formula & space group & method & result \\
\hline
LiBeB & P21/m, No. 11 & r2SCAN & volume of the conventional unit cell 63.90 Å³; number of atoms in the cell 6 \\
In4P2AsSb & P3m1, No. 156 & PBEsol & volume of the conventional unit cell 226.0 Å³; number of formula units Z 1 \\